| Crystal | Space group | System | Theory | Result | observed |
|---|---|---|---|---|---|
| V$_2$ZrCN$_2$ | No. 44 | at the lattice parameters of ZrNb$_2$CN$_2$ | PBEsol+DMFT | Sommerfeld coefficient γ 19.296 mJ/(mol K²) | - |
| PZT 25/75 (Pb$_4$ZrTi$_3$O$_{12}$) | No. 107 | - | r²SCAN | crystal density (300 K) 7.75 g/cm³; B$_{static}$ 50 GPa; B(0 K) 52 GPa; B(300 K) 52 GPa; constant-pressure heat capacity at 300 K 408 J/(mol K); specific heat capacity at 300 K 0.325 J/g·K | - |
| Cr6AlGe | Pm-3 | - | r²SCAN | energy above hull (E$_{hull}$) 99 meV atom⁻¹; atomization energy per atom 3.52 eV/atom; D(E$_F$) 0.43 per eV per atom; γ$_{bare}$ 8.00 mJ/(mol K²); D$_{calc}$ 6.52 g/cm³ | - |
| Ga$_7$Ni$_3$ | No. 229 | - | r²SCAN | constant-volume heat capacity at 50 K 77 J/(mol K); constant-volume heat capacity at 100 K 164 J/(mol K); constant-volume heat capacity at 200 K 221 J/(mol K); constant-volume heat capacity at 298 K 236 J/(mol K); constant-volume heat capacity at 600 K 246 J/(mol K); constant-volume heat capacity at 1000 K 248 J/(mol K) | - |
| La2RhAgIn | P21/m | - | r²SCAN | energy above hull (E$_{hull}$) 56 meV atom⁻¹; atomization energy per atom 4.31 eV/atom; D(E$_F$) 0.67 per eV per atom; γ$_{bare}$ 7.90 mJ/(mol K²); D$_{calc}$ 7.66 g/cm³ | - |
| beta-Nb2N | P-31m | - | PBEsol+DMFT | Sommerfeld coefficient γ 3.030 mJ/(mol K²) | - |
| Zr2Nb2CN3 | Cmmm | - | PBEsol+DMFT | Sommerfeld coefficient γ 7.168 mJ/(mol K²) | - |
| Ga$_2$AgCuCa | No. 119 | - | r²SCAN | energy above hull (E$_{hull}$) 71 meV atom⁻¹; atomization energy per atom 3.20 eV/atom; D(E$_F$) 0.46 per eV per atom; γ$_{bare}$ 5.40 mJ/(mol K²); D$_{calc}$ 6.11 g/cm³ | - |
| Pd$_2$Pt$_2$Co | No. 139 | - | PBEsol+DMFT | Sommerfeld coefficient γ 51.20 mJ/(mol K²) | - |
| CuMgP | No. 129 | - | r²SCAN | wavenumber of the lowest-lying optical phonon at the Brillouin zone centre (negative if imaginary) 100.0 cm^-1; average linear thermal expansion coefficient at 300 K 18.84 ppm/°C; linear thermal expansivity normal to the c-axis at 300 K 21.35 ppm/°C; α$_c$ at 300 K 13.82 ppm/°C; Gruneisen gamma at 300 K 2.169; molar heat capacity at constant pressure and 300 K 71.22 J/(mol K) | - |
| Heusler AlNbCo$_2$ | - | - | r2SCAN, harmonic, at constant volume | harmonic vibrational heat capacity at 298 K calculated with r2SCAN 89.6 J/(mol K) | - |
| La6RhZn2 | P-62m | - | r²SCAN | energy above hull (E$_{hull}$) 47 meV atom⁻¹; atomization energy per atom 3.88 eV/atom; D(E$_F$) 1.04 per eV per atom; γ$_{bare}$ 22.14 mJ/(mol K²); D$_{calc}$ 6.76 g/cm³ | - |
| AlPd$_6$Ba$_2$Ge | No. 12 | - | r²SCAN | energy above hull (E$_{hull}$) 73 meV atom⁻¹; atomization energy per atom 4.28 eV/atom; D(E$_F$) 0.36 per eV per atom; γ$_{bare}$ 8.6 mJ/(mol K²); D$_{calc}$ 7.68 g/cm³ | - |
| Mn$_4$Ti$_3$P$_4$ | No. 71 | - | r²SCAN | energy above hull (E$_{hull}$) 84 meV atom⁻¹; atomization energy per atom 4.57 eV/atom; D(E$_F$) 0.56 per eV per atom; γ$_{bare}$ 14.5 mJ/(mol K²); D$_{calc}$ 5.62 g/cm³ | - |
| VCl5 | P-1 | - | r2SCAN+rVV10 | lattice vibrational entropy at 50 K 29.4 J/(mol K); lattice vibrational entropy at 100 K 74.4 J/(mol K); lattice vibrational entropy at 200 K 147.6 J/(mol K); lattice vibrational entropy at 298 K 199.2 J/(mol K); lattice vibrational entropy at 600 K 298.8 J/(mol K); lattice vibrational entropy at 1000 K 373.8 J/(mol K) | - |
| Y6SiAs2Te3 | C2/m | - | r2SCAN+rVV10 | energy above hull (E$_{hull}$) 3 meV atom⁻¹; atomization energy per atom 5.35 eV/atom; D(E$_F$) 0.33 per eV per atom; γ$_{bare}$ 9.5 mJ/(mol K²); D$_{calc}$ 5.65 g/cm³; formation energy per atom including spin-orbit coupling -1.633 eV/atom | - |
| ZnCuMg$_2$ | No. 63 | - | r²SCAN | energy above hull (E$_{hull}$) 23 meV atom⁻¹; atomization energy per atom 2.33 eV/atom; D(E$_F$) 0.23 per eV per atom; γ$_{bare}$ 2.20 mJ/(mol K²); D$_{calc}$ 4.46 g/cm³ | - |
| BaP$_3$ | No. 14 | - | r2SCAN+rVV10 | lattice vibrational entropy at 50 K 16.0 J/(mol K); lattice vibrational entropy at 100 K 44.4 J/(mol K); lattice vibrational entropy at 200 K 90.8 J/(mol K); lattice vibrational entropy at 298 K 124.0 J/(mol K); lattice vibrational entropy at 600 K 189.2 J/(mol K); lattice vibrational entropy at 1000 K 239.2 J/(mol K) | - |
| Sn$_2$MgBa$_3$O$_9$ | No. 164 | - | r²SCAN | energy above hull (E$_{hull}$) 110 meV atom⁻¹; atomization energy per atom 5.01 eV/atom; D(E$_F$) 0.47 per eV per atom; γ$_{bare}$ 16.5 mJ/(mol K²); D$_{calc}$ 6.40 g/cm³; formation energy per atom including spin-orbit coupling -2.343 eV/atom | - |
| RuIr | No. 51 | - | PBEsol | average linear thermal expansion coefficient at 300 K 5.825 ppm/°C; Gruneisen gamma at 300 K 2.235; molar heat capacity at constant pressure and 300 K 48.62 J/(mol K); entropy at 298.15 K 62.24 J/(mol K) | - |
| Sc12ZrAl3 | P4/mmm | - | r²SCAN | energy above hull (E$_{hull}$) 52 meV atom⁻¹; atomization energy per atom 4.22 eV/atom; D(E$_F$) 0.84 per eV per atom; γ$_{bare}$ 31.7 mJ/(mol K²); D$_{calc}$ 3.28 g/cm³ | - |
| PbBiO$_5$P | No. 2 | - | r²SCAN | constant-volume heat capacity at 50 K 47.2 J/(mol K); constant-volume heat capacity at 100 K 83.2 J/(mol K); constant-volume heat capacity at 200 K 124.0 J/(mol K); constant-volume heat capacity at 298 K 148.0 J/(mol K); constant-volume heat capacity at 600 K 180.0 J/(mol K); constant-volume heat capacity at 1000 K 192.0 J/(mol K) | - |
| Al$_4$CuCo$_3$ | No. 10 | uniaxially strained by +1.2% along [001] | PBEsol+DMFT | Sommerfeld coefficient γ 15.104 mJ/(mol K²) | - |
| Pd$_5$CuTi$_2$ | No. 139 | - | PBEsol+DMFT | Sommerfeld coefficient γ 38.040 mJ/(mol K²) | - |
| NiFe$_2$Hf$_3$ | No. 139 | - | PBEsol+DMFT | Sommerfeld coefficient γ 11.676 mJ/(mol K²) | - |
| CaAg8Zn2 | C2/m | - | r²SCAN | energy above hull (E$_{hull}$) 59 meV atom⁻¹; atomization energy per atom 2.61 eV/atom; D(E$_F$) 0.25 per eV per atom; γ$_{bare}$ 6.6 mJ/(mol K²); D$_{calc}$ 8.83 g/cm³ | - |
| niobium monoxide (NbO) | No. 166 | - | PBEsol+DMFT | Sommerfeld coefficient γ 2.518 mJ/(mol K²) | NbO (ordered defect NaCl, Pm-3m): Sommerfeld coefficient = 2.48 mJ/(mol K²) |
| FeSi2 | Fm-3m | (110) surface, 3.8 Å film | PBEsol+DMFT | Sommerfeld coefficient γ 3.687 mJ/(mol K²) | - |
| Pd$_3$RuLa$_2$Ge$_4$ | No. 115 | - | r²SCAN | energy above hull (E$_{hull}$) 19 meV atom⁻¹; atomization energy per atom 5.03 eV/atom; D(E$_F$) 0.41 per eV per atom; γ$_{bare}$ 9.8 mJ/(mol K²); D$_{calc}$ 8.57 g/cm³ | - |
| Be$_2$ZnSi$_3$N$_6$ | No. 8 | - | r2SCAN, quasi-harmonic to first order, at constant pressure, with the electrons' part, if any | r2SCAN isobaric heat capacity at 300 K 169 J/(mol K) | - |
| Y$_8$GeSb$_5$ | No. 82 | - | r2SCAN+rVV10 | energy above hull (E$_{hull}$) 42 meV atom⁻¹; atomization energy per atom 4.94 eV/atom; D(E$_F$) 0.60 per eV per atom; γ$_{bare}$ 19.7 mJ/(mol K²); D$_{calc}$ 6.07 g/cm³; formation energy per atom including spin-orbit coupling -1.174 eV/atom | - |
| Fe$_2$SrP$_2$ | No. 139 | (101)-oriented surface, 10.7-Å-thick slab | PBEsol+DMFT | Sommerfeld coefficient γ 23.040 mJ/(mol K²) | - |